Simulation summary

## MnCr2O4 (space group Fd-3m)
r2SCAN+U results
phonon mean free path at 50% cumulative lattice thermal conductivity at room temperature (BTE, r2SCAN+U): 163.0 nm
four-phonon contribution to the total scattering rate of heat-carrying phonons at room temperature (BTE, r2SCAN+U): 3.5 %

## Tb5NiPb3 (space group P6_3/mcm)
r2SCAN meta-GGA results
total DOS at the Fermi energy calculated with SOC: 0.81 per eV per atom

## CsTl2MnCl5 (space group I4/mcm)
r2SCAN+U+rVV10 shifted to the HSE06 gap results
direct absorption edge (α = 1 μm⁻¹): 4.41 eV
calculated onset energy in excess of the band gap E_g: 0.09 eV
direct absorption edge (α = 10 μm⁻¹): 4.97 eV
α_dir(589 nm): 0.00 per μm
photovoltaic efficiency limit of a 0.5 μm film from direct optical transitions: 0.0 %

## Mg2Cd2TeSe3 (space group C2)
DD-r2SCANH with spin-orbit coupling results
E_g^dir − E_g (DD-r2SCANH): 0.00 eV

## Ba4Ag3Au (space group Pmm2)
r2SCAN meta-GGA results
R(450 nm): 45 %
R(550 nm): 46 %
R(633 nm): 52 %
R(650 nm): 54 %

## chromatite (CaCrO4), vacancy on the Cr sublattice (V(Cr))
r2SCAN with HSE06 band edges results
zero-phonon energy for hole capture at a centre of charge 0: 2.87 eV
relaxation energy E_rel (hole capture, initial charge 0): 1.73 eV
E_em (radiative h⁺ capture, initial charge 0): 1.13 eV
emission linewidth at room temperature for hole capture by the 0 charge state: 0.81 eV

## rock-salt PbSe (space group Fm-3m)
r2SCAN+D3 results
static dielectric constant: 219
measured: static permittivity 250 (298 K, from measured phonon frequencies via Lyddane-Sachs-Teller relation)

## Ti2SnP (space group R3m)
r2SCAN meta-GGA results
calculated energy band gap: 0.0 eV

## Ba2Si3O8 (space group P21), -1.5% biaxial strain in the (001) plane
DFT (PBEsol) results
remark: doubtful: the cell isn't fully relaxed
direction-averaged hole mass m_h (harmonic mean): 4.685 m₀
strain energy per atom: 2.228 meV/atom
average in-plane stress (σ_xx + σ_yy)/2 (tensile > 0): -1.541 GPa

## ZrFePt6 (space group P4/mmm)
r2SCAN meta-GGA results
magnitude of the spin contribution to the iron magnetic moment in the presence of SOC: 3.64 μ_B

## RuC4O4 (space group Ibam), N dopant on an O site (N(O)), crystallographic position 8j, x/a = 0.09, y/b = 0.4, z/c = 0
r2SCAN+rVV10 with HSE06 band edges results
remark: further charges may be stable
acceptor ionization energy (0/−): 1.00 eV
(0/−) thermodynamic transition level below the conduction band edge: 2.11 eV

## cubic Pd(111) on top of rhombohedral FeBO3(0001)
r2SCAN+rVV10 results
remark: this method failed a lab check: work of separation
work per unit area to separate the interface into two free surfaces: 1.03 J/m²

## Ca2Au3Bi (space group Pmm2)
r2SCAN meta-GGA results
imaginary part of the interband dielectric function at 0.5 eV: 12
imaginary part of the interband dielectric function at 0.75 eV: 11
imaginary part of the interband dielectric function at 1 eV: 9.7
imaginary part of the interband dielectric function at 1.25 eV: 14
imaginary part of the interband dielectric function at 1.5 eV: 13
imaginary part of the interband dielectric function at 2 eV: 11

## VRh (space group Cmmm), under uniaxial strain of +1.6% in the [001] direction, other dimensions fixed
DFT (PBEsol) results
lowest Γ-point phonon frequency excluding acoustic modes (imaginary reported as negative): 137.3 1/cm

## Y8Fe (space group P-62m)
DFT (PBEsol) results
density of electronic states g(E) within roughly 0.2 eV on either side of the Fermi level: 1.375 states/eV per atom
spin polarization ratio near the Fermi energy: -2.44 %
largest local spin magnetic moment μ_spin: 1.184 μ_B

## C16H24Br2N4O2S2 (space group P-1)
HSE06 hybrid DFT results
calculated energy band gap: 4.3 eV

## NaBiCu2F8 (space group I422)
r2SCAN meta-GGA results
m_e* in the ab plane: 20 m₀

## SrPdP2O7 (space group Imma), electrons in the conduction band
HSE06+SOC results
remark: The electrons are so heavy that they may hop rather than move in bands, which the calculation assumes
thermopower S with 1e+18 carriers/cm³ at room temperature: -691 uV/K
thermopower S with 1e+19 carriers/cm³ at room temperature: -493 uV/K
thermopower S with 1e+20 carriers/cm³ at room temperature: -295 uV/K
thermopower S with 1e+21 carriers/cm³ at room temperature: -105 uV/K

## C3H7NO4 (space group Pna2_1)
r2SCAN+rVV10 results
C 2p orbital occupancy per atom: 2.8
mean energy of the filled carbon 2p states measured from the valence band edge: -4.85 eV
H 1s orbital occupancy per atom: 0.6
mean energy of the filled hydrogen 1s states measured from the valence band edge: -5.27 eV
O 2p orbital occupancy per atom: 4.6
mean energy of the filled oxygen 2p states measured from the valence band edge: -3.10 eV

## B4C (space group Cm)
r2SCAN meta-GGA results
root-mean-square displacement of B along one axis at 0 K: 0.050 angstrom
root-mean-square displacement of C along one axis at 0 K: 0.047 angstrom

## CaAlSi2 (space group Pnma)
r2SCAN meta-GGA results
cell volume per atom: 20 Å³/atom

## Y3O3S (space group R-3)
r2SCAN meta-GGA results
remark: without LO-TO splitting
highest Γ-point phonon frequency: 513 1/cm

## Ca(BF4)3 (space group P63/m)
r2SCAN meta-GGA results
formation enthalpy: -3.1 eV/atom

## Cs6AuCl5 (space group C2/m)
r2SCAN+rVV10 results
electron mass parallel to the b-axis: 1.4 m₀
effective mass of electrons at an angle of 3° to the normal of the (100) plane: 1.6 m₀
electron effective mass in a direction tilted 3 degrees from the c axis: 1.8 m₀

## AmOBr (space group P4/nmm), temperature: 300 K
r2SCAN+rVV10 results
a-axis lattice thermal conductivity of a single 100 nm grain: 5.6 W/(m·K)
b-axis lattice thermal conductivity of a single 100 nm grain: 5.6 W/(m·K)
single-grain lattice thermal conductivity κ_l (c axis, 100 nm grain): 0.67 W/(m·K)

## NbRu5 (space group P-62m)
WC results
density of electronic states g(E) within roughly 0.2 eV on either side of the Fermi level: 1.002 states/eV per atom

## Y2WRu5B2 (space group P4/mbm)
r2SCAN meta-GGA results
B 2p orbital occupancy per atom: 2.4
E_F-referenced center of mass of the occupied B 2p partial DOS: -3.63 eV

## C6H8Cu2I2N2 (space group P-1)
r2SCAN+SOC results
hole-band spin splitting: 0.00 meV
valence-band spin-splitting constant: 0.00 eV Å
spin splitting of the conduction band: 0.00 meV
linear spin-splitting coefficient of the conduction band: 0.00 eV Å

## YGaAl3N5 (space group Imm2), (100) in-plane biaxial strain of +1.5%
r2SCAN meta-GGA results
remark: without LO-TO splitting
highest Γ-point phonon frequency: 782 1/cm

## TiCoNiSi (space group F-43m)
r2SCAN meta-GGA results
density: 6.80 g cm⁻³

## bismuthinite (Bi2S3) (space group Pnma), neutral S vacancy, site 4c at 0.38 0.25 0.56, S-rich
r2SCAN+rVV10 results
formation energy: 1.9 eV

## ScCl3 (space group R-3), temperature: 300 K
r2SCAN+rVV10 results
κ_L: 2.7 W/(m·K)
isotope-pure lattice thermal conductivity (LTC): 2.7 W/(m·K)
lattice thermal conductivity including grain-boundary scattering (100 nm grains): 2.1 W/(m·K)
phonon thermal diffusivity D_ph: 1.8 mm²/s
isochoric heat capacity Cv: 1.49 MJ/(m³ K)
C_v-weighted anharmonic phonon linewidth as % of frequency: 2.3